Calculated properties

crystal; symmetry; case; functional; max. power factor/τ (T = 300 K) [×10¹⁰ W/(m K² s)]; max. power factor/τ (T = 600 K) [×10¹⁰ W/(m K² s)]; max. power factor/τ (T = 900 K) [×10¹⁰ W/(m K² s)]
BiAlCdTe; #160; conduction-band electrons; HSE06 + spin-orbit coupling; 0.52; 2.0; 4.9